Simulation summary

LuAlF6 (I4/m) was studied in r2SCAN meta-GGA, where its cell volume (Z = 2) equals 238.6 Å³. Within r²SCAN+D3(BJ), ZrCl2Br2 (P2/c) is found to have a cell volume (10 atoms) of 303.7 Å³ and a volume per atom of 30.37 Å³. Within DFT (PBEsol), zinc-blende InP (F-43m) is found to have a cell volume of 203.2 Å³ and a number of atoms in the cell of 8. NaCl-type yttrium monoarsenide was studied in DFT (PBEsol), where its cell volume (Z = 4) equals 190.1 Å³ and its volume per atom equals 23.77 Å³. Within r2SCAN meta-GGA, TiRu2NiAl2 (Cmmm) is found to have a cell volume (Z = 2) of 158.2 Å³. Within rVV10, rock-salt vanadium monocarbide is found to have a cell volume (8 atoms) of 73.37 Å³. Within r2SCAN meta-GGA, yttrium beryllium boride (YBeB3) (P4/mbm) is found to have a cell volume of 228.4 Å³, a number of formula units Z of 4 and a volume per atom of 11.42 Å³. Within r2SCAN meta-GGA, the Ni-Cu-Ga compound Ni3Cu3Ga2 (Pmmm) is found to have a cell volume of 92.05 Å³ and a number of formula units Z of 1.